Calculated properties

Calculations on SrCaTi2O6 (No. 26) with r²SCAN yield an electron Frohlich coupling of 2.28, an electron polaron binding of 197 meV and a mean longitudinal polar phonon of 84 meV.

Calculations on Be2Sn2As3P (No. 5) with r²SCAN yield an electron Frohlich coupling of 0.167, an electron polaron binding of 5.5 meV, an electron polaron mass of 0.32 m_e, a hole Frohlich coupling of 0.162, a hole polaron binding of 5.4 meV and a hole polaron mass of 0.31 m_e.

With r2SCAN+rVV10 and r2SCAN, we obtain for ordered Mg0.5Zn0.5Se (No. 115) an electron Frohlich coupling of 0.538, an electron polaron binding of 19 meV, an electron polaron mass of 0.19 m_e, a hole Frohlich coupling of 1.29, a hole polaron binding of 46 meV and a hole polaron mass of 1.2 m_e.

With r2SCAN+rVV10 and r2SCAN, we obtain for BaSn2O2(OH)2 (P21/m) an electron Frohlich coupling of 2.42, an electron polaron binding of 93 meV, an electron polaron mass of 1.3 m_e, a hole Frohlich coupling of 3.99, a hole polaron binding of 162 meV and a mean longitudinal polar phonon of 37 meV.